Calculated properties

At the r2SCAN+rVV10 level, Hf2O3S (space group P4/nmm) shows a unit cell volume of 144.6 Å³, a number of formula units Z of 2 and a volume per atom of 12.05 Å³.
According to DFT (PBE), SiSn (space group P6_3/mmc) has a unit cell volume (4 atoms) of 93.35 Å³.
At the DFT (PBE) level, GeSi2C3 (space group P3m1) shows a unit cell volume of 68.43 Å³, a number of formula units Z of 1 and a volume per atom of 11.41 Å³.
According to DFT (r2SCAN), ScAuF4 (space group R-3m) has a unit cell volume (hexagonal axes) of 242.2 Å³ and a number of atoms in the cell of 18.
According to DFT (r2SCAN), SnMgRb2Se4 (space group I-4) has a unit cell volume of 536.2 Å³ and a number of atoms in the cell of 16.
At the DFT (r2SCAN) level, Mg4NaAs3 (space group R-3m) shows a unit cell volume (hexagonal axes, Z = 3) of 553.3 Å³.
At the DFT (r2SCAN) level, Pt2Ta (space group Immm) shows a unit cell volume (6 atoms) of 94.74 Å³.
At the CHGNet 0.3.0 (machine-learned potential) level, 4H-Ag (space group P63/mmc) shows a unit cell volume (4 atoms) of 71.95 Å³ and a volume per atom of 17.99 Å³.
At the HSE12s level, CoIr3 (space group Pm-3m) (remark: doubtful: a missing or small moment may come from starting with too little spin, or none) shows a unit cell volume (Z = 1) of 52.13 Å³ and a volume per atom of 13.03 Å³.
According to r2SCANh, Zn3Te2S (space group Cc) has a unit cell volume of 606.2 Å³ and a number of formula units Z of 4.
According to DFT (PBEsol), MgZr2Ru (space group P4/mmm) has a unit cell volume (Z = 1) of 76.28 Å³.
At the MACE-MPA-0 (machine-learned potential) level, Sc2YN3 (space group P4/nmm) shows a unit cell volume of 152.8 Å³ and a number of atoms in the cell of 12.
At the PET-MAD-S 1.6 (machine-learned potential) level, Rb2N2F (space group C2/m) shows a unit cell volume of 214.6 Å³ and a number of formula units Z of 2.
According to r2SCAN+rVV10, Sn3ZnO4 (space group Pmm2) has a unit cell volume of 135.3 Å³, a number of formula units Z of 1 and a volume per atom of 16.92 Å³.
At the DFT (r2SCAN) level, LaPd7B2 (space group P-6m2) shows a unit cell volume of 182.9 Å³ and a number of atoms in the cell of 10.
According to r2SCAN+rVV10, RbAg2PSe4 (space group I-42m) has a unit cell volume of 416.3 Å³ and a number of atoms in the cell of 16.
At the DFT (PBEsol) level, AgRu4Ir (space group P3m1) shows a unit cell volume of 83.89 Å³, a number of atoms in the cell of 6 and a volume per atom of 13.98 Å³.
According to DFT (r2SCAN), Ge4Ir6As4S9 (space group Cmc2_1) has a unit cell volume of 1581 Å³, a number of atoms in the cell of 92 and a volume per atom of 17.18 Å³.
At the DFT (r2SCAN) level, ScLi3C4 (space group Immm) shows a unit cell volume (16 atoms) of 190.4 Å³ and a volume per atom of 11.90 Å³.
At the DFT (r2SCAN) level, Ga2NbZr3 (space group P-3m1) shows a unit cell volume (6 atoms) of 114.8 Å³ and a volume per atom of 19.14 Å³.
According to DFT (PBEsol), SnZrC2 (space group P-4m2) has a unit cell volume of 64.60 Å³ and a number of atoms in the cell of 4.
At the PET-OMAD-S (machine-learned potential) level, CdMgSe2 (space group R3m) shows a unit cell volume (hexagonal axes) of 325.8 Å³ and a number of formula units Z of 3.
At the DFT-LDA level, RbMoO3F (space group Cm) shows a unit cell volume of 184.3 Å³, a number of formula units Z of 2 and a volume per atom of 15.36 Å³.
According to DFT (PBEsol), rock-salt SrTe (space group Fm-3m) has a unit cell volume of 289.3 Å³, a number of formula units Z of 4 and a volume per atom of 36.16 Å³.